| formula | space group | functional | result |
|---|---|---|---|
| Pb₃BaO₄ | #190 | vdW-DF-cx | formation energy -1.57 eV/atom |
| C₂₈H₂₄Co₂N₆O₁₂ | #2 | HSE06 | calculated least direct gap 3.67 eV |